{"compound": "CaRuO4", "space_group": "I4_1/amd, No. 141", "system": "Ir substituting for Ru (Ir_Ru), substituted fraction x = 1/8", "method": "MACE-MPA-0 (machine-learned potential)", "remark": "doubtful", "ΔE_sub [eV]": 1.8}
{"compound": "Mg2GeO4", "space_group": "Cmc2_1, No. 36", "system": "lattice parameters set to Mg2SiO4 values", "method": "HSE06", "calculated lowest direct bandgap [eV]": 6.163, "observed": "Mg2GeO4 (spinel, Fd-3m): optical gap = 5.1 eV (film, spectroscopic ellipsometry)"}
{"compound": "Pnma CaH2(001)/C2/m As2Te3(001)", "method": "r2SCAN+rVV10", "work of separation [J m-2]": 0.46, "shortest interatomic distance across the interface [Å]": 1.63, "interfacial dipole shift [eV]": -0.84}
{"compound": "MgCN2", "space_group": "R-3m, No. 166", "method": "HSE12s", "calculated lowest direct bandgap [eV]": 5.952}
{"compound": "Cu2CdSnTe3S", "space_group": "Cm", "system": "Sb on Sn's site", "method": "r2SCAN+rVV10 with HSE06 band edges", "(+/0) donor level above the valence band [eV]": 0.39, "(+/0) donor level below the conduction band [eV]": 0.34}
{"compound": "Ag2AuVS4", "space_group": "I-42m, No. 121", "system": "(100) face, 5.5 Å thick", "method": "MACE-MPA-0 (machine-learned potential)", "surface energy [J m-2]": 0.1}
{"compound": "Ba3IrO6", "space_group": "Fm-3m, No. 225", "method": "r2SCAN", "E_hull [meV atom⁻¹]": 47, "E_coh per atom [eV per atom]": 5.21, "ρ [g/cm^3]": 6.82, "spin-orbit-corrected formation energy per atom [eV per atom]": -2.187}
{"compound": "CaRu2Ge2", "space_group": "I4/mmm, No. 139", "method": "r2SCAN", "calculated band gap Eg [eV]": 0.0}